{"formula": "t-hafnium(IV) oxide", "xc": "MACE-MPA-0 (machine-learned potential)", "conventional cell volume (6 atoms) [Å³]": 67.51, "volume per atom [Å³]": 11.25}
{"formula": "tetragonal Ba2TiTaO6", "sg": "#123", "xc": "PET-OMat-S (machine-learned potential)", "unit cell volume (10 atoms) [Å³]": 137.0}
{"formula": "Ga2SnTe", "sg": "I-42d", "xc": "DFT-r2SCAN", "unit cell volume [Å³]": 480.3, "number of atoms in the cell": 16, "volume per atom [Å³]": 30.02}
{"formula": "monoclinic Y4In2O", "sg": "#11", "xc": "DFT-r2SCAN", "volume of the unit cell [Å³]": 370.3, "number of formula units Z": 2, "volume per atom [Å³]": 26.45}
{"formula": "tetragonal VMn2Al", "sg": "#139", "xc": "DFT-PBEsol", "remark": "doubtful", "volume of the conventional unit cell [Å³]": 94.63, "number of atoms in the cell": 8}
{"formula": "orthorhombic Au2PbP2", "sg": "#63", "xc": "vdW-DF-cx", "unit cell volume [Å³]": 421.1, "number of atoms in the cell": 20}
{"formula": "tetragonal BaSr3Zn2", "sg": "#99", "xc": "HISS", "cell volume [Å³]": 243.3, "number of formula units Z": 1, "volume per atom [Å³]": 40.56}
{"formula": "triclinic Ca3Si3O8(OH)2", "sg": "#2", "xc": "DFT-r2SCAN", "conventional cell volume [Å³]": 419.0, "number of formula units Z": 2, "volume per atom [Å³]": 11.64}
{"formula": "orthorhombic W2PtPd3", "sg": "#25", "xc": "r2SCAN+SOC", "conventional cell volume (Z = 1) [Å³]": 89.44}
{"formula": "ScNiZnIn", "sg": "F-43m", "xc": "DFT-r2SCAN", "unit cell volume (Z = 4) [Å³]": 259.2}
{"formula": "trigonal TiWC", "sg": "#157", "xc": "DFT-PBEsol", "cell volume V (9 atoms) [Å³]": 110.6}
{"formula": "zinc-blende CdSe", "sg": "F-43m", "xc": "RPBE", "cell volume [Å³]": 249.5, "number of atoms in the cell": 8, "volume per atom [Å³]": 31.18}
{"formula": "tetragonal LaPdAl5", "sg": "#123", "xc": "DFT-r2SCAN", "unit cell volume [Å³]": 136.9, "number of atoms in the cell": 7, "volume per atom [Å³]": 19.56}
{"formula": "monoclinic LaCoB5O10", "sg": "#14", "xc": "r2SCAN+U", "unit cell volume [Å³]": 637.8, "number of formula units Z": 4}
{"formula": "trigonal TiMoN2", "sg": "#164", "xc": "DFT-PBE", "cell volume V (Z = 1) [Å³]": 39.52}
{"formula": "trigonal silver aluminium oxide", "sg": "#156", "xc": "DFT-PBE", "volume of the conventional unit cell (Z = 1) [Å³]": 51.57}
{"formula": "LiNbS2", "sg": "P-3m1", "xc": "SevenNet-0 (machine-learned potential)", "conventional cell volume [Å³]": 254.3, "number of atoms in the cell": 16}
{"formula": "rhombohedral CaThGe3O9", "sg": "#148", "xc": "DFT-r2SCAN", "unit cell volume (hexagonal axes) [Å³]": 992.0, "number of atoms in the cell": 84, "volume per atom [Å³]": 11.81}
{"formula": "tetragonal CrMn2GaN", "sg": "#123", "xc": "DFT-PBE", "unit cell volume [Å³]": 110.1, "number of formula units Z": 2, "volume per atom [Å³]": 11.01}
{"formula": "Nb3Ru4Zn", "sg": "R-3m", "xc": "DFT-r2SCAN", "unit-cell volume (hexagonal axes, Z = 3) [Å³]": 363.1}
{"formula": "rhombohedral CrVF6", "sg": "#148", "xc": "GAM", "unit cell volume (hexagonal axes, 24 atoms) [Å³]": 307.6}
{"formula": "rhombohedral PbGeBr2I2", "sg": "#166", "xc": "rev-vdW-DF2", "unit cell volume (hexagonal axes, 18 atoms) [Å³]": 640.6, "volume per atom [Å³]": 35.59}
{"formula": "tetragonal Ag2CdSiTe4", "sg": "#121", "xc": "HSE06+D3", "unit cell volume [Å³]": 479.0, "number of formula units Z": 2}
{"formula": "tetragonal MgAgAu2", "sg": "#119", "xc": "DFT-r2SCAN", "cell volume V [Å³]": 138.5, "number of formula units Z": 2}